Simulation summary

Compound, Space group, Theory, EFG V_zz (Rh) [×10²¹ V/m²], η_Q(Rh)
Ta-Nb-V-Rh compound TaNbVRh, P4mm, r2SCAN, -8.51, 0.00